DFT results

Q: What does r2SCAN meta-GGA give for KNdO8S2 (P-1)?
A: The elastic constant (C45) is 3.9 GPa, the elastic constant (C46) is -4.5 GPa and the elastic constant (C56) is -13.5 GPa.

Q: What does HSE06 hybrid DFT give for CsF6ScSn (P3)?
A: The calculated band gap is 5.97 eV.

Q: What does r2SCAN meta-GGA give for BaPd2SnSb (P4/nmm)?
A: The formation energy is -0.79 eV per atom.

Task: estimate the r2SCAN meta-GGA result for BaN8SrV4 (P-31m).
Answer: highest phonon frequency 1035 cm-1, highest longitudinal phonon frequency at gamma 1035 cm-1, mean phonon frequency 399 cm-1, Debye temperature of the mean phonon frequency 765 K, widest phonon gap 91 cm-1 and zero point energy 74.2 meV/atom

Q: What does r2SCAN meta-GGA give for monoclinic As2Zn?
A: The mean longitudinal polar phonon is 22 meV.

Q: What does r2SCAN meta-GGA give for pyrochlore Y2Hf2O7 (Fd-3m)?
A: The shear modulus is 103 GPa and the Young's modulus is 260 GPa.

Task: estimate the LAK result for CGe4Si5 (I-4m2) (+2.4% shear, axes [110] and [001]) (remark: doubtful: the gap is so narrow that the bands may be crossed or inverted).
Answer: calculated smallest direct gap 0.083 eV

Task: estimate the r2SCAN meta-GGA result for a neutral platinum vacancy defect (Vac_Pt) in La2PtRhZn4 (Amm2) (relative to the pure elements, supercell of 32 atoms).
Answer: formation energy 2.18 eV

Task: estimate the r²SCAN+rVV10 shifted to the HSE06 gap result for RbLiSm2S4 (Cmcm) (remark: 4f levels left out).
Answer: calculated onset above band gap 0.43 eV, onset of direct absorption at 10 per μm 3.54 eV, direct absorption at 589 nm 0.00 per μm and efficiency of an ideal solar cell 0.5 μm thick by direct absorption 3.4 %

Q: What does WC give for CdSe (P63/mmc)?
A: The density of states within about 0.2 eV of the Fermi level is 0.041 states/eV per atom.

Task: estimate the HSE06 hybrid DFT result for CEr2I2 (P-3m1) (remark: 4f levels left out).
Answer: calculated least direct gap 1.62 eV, calculated band gap with spin-orbit coupling 0.78 eV and calculated least direct gap with spin-orbit coupling 1.56 eV

Task: estimate the r²SCAN+rVV10 result for HgO2Ra (R-3m).
Answer: electron density of states mass 0.53 m_e, effective density of conduction states at 300 K 9.8e+18 per cm³, distance to the next conduction band 3.84 eV, hole mass 1.6 m_e, hole density of states mass 4.4 m_e and effective density of valence states at 300 K 2.3e+20 per cm³

Task: estimate the vdW-DF3-opt2 result for FeMo7S16 (P-6m2) (remark: the magnetic order is undecided).
Answer: net magnetic moment 0.08 μB per atom

Task: estimate the r2SCAN meta-GGA result for Cd2CoPtN (P4/mmm).
Answer: formation energy 0.18 eV per atom

Q: What does r2SCAN meta-GGA give for BiGeO6Sb (P312)?
A: The energy above hull is 4 meV/atom, the cohesive energy is 4.47 eV/atom, the density is 7.23 g/cm³ and the formation energy with spin-orbit coupling is -1.546 eV/atom.

Task: estimate the r²SCAN with HSE06 band edges result for AlGaN2(000-1) covered by Ca (remark: this method failed its lab check).
Answer: electron barrier 1.66 eV and hole barrier 2.53 eV

Q: What does r²SCAN+rVV10 give for Al2CaSe4 (P4/nbm)?
A: The mean Bader basin volume (Ca) is 15.0 Å³, the mean Bader basin volume (Al) is 5.9 Å³ and the mean Bader basin volume (Se) is 36.4 Å³.

Task: estimate the r2SCAN meta-GGA result for LiS4SbZr (Imma).
Answer: energy above hull 7 meV/atom, cohesive energy 4.32 eV/atom, density 3.58 g/cm³ and formation energy with spin-orbit coupling -1.223 eV/atom

Task: estimate the r2SCAN meta-GGA result for CoSc2Sn2 (I4_1/amd).
Answer: states at Fermi level with spin-orbit coupling 0.32 per eV per atom

Task: estimate the WC result for InPt3 (Cmmm) (remark: doubtful: it includes the strain energy of another functional's geometry).
Answer: energy relative to the Pm-3m structure 85.62 meV/atom

Q: What does r2SCAN meta-GGA give for AsGaIn3PSb2 (Cm) ((001) biaxial strain, ε = -1.5%)?
A: The longest distance from In to its first shell of neighbours is 2.818 Å and the strain normal to the (001) plane is 1.263 %.

Q: What does r2SCAN meta-GGA give for Rh3IrZn (C2/m)?
A: The mean Bader charge (Rh) is -0.11 e, the mean Bader charge (Ir) is -0.15 e and the mean Bader charge (Zn) is 0.48 e.

Q: What does r2SCAN meta-GGA give for InIr3Sc4 (P4/mmm)?
A: The states at Fermi level with spin-orbit coupling is 0.45 per eV per atom.

Task: estimate the r2SCAN meta-GGA result for W migration by the vacancy mechanism in Nb (Im-3m) (bcc, on Nb's site, paired with a vacancy of Nb).
Answer: migration barrier (in all three dimensions) 1.38 eV, top of the highest hop in which the guest moves 1.38 eV, activation energy of diffusion 4.11 eV, vacancy formation energy 2.82 eV and solute-vacancy binding energy (positive if they attract) 0.09 eV
Experiment gives Nb (Im-3m) an activation energy of diffusion of 6.76 eV (for W).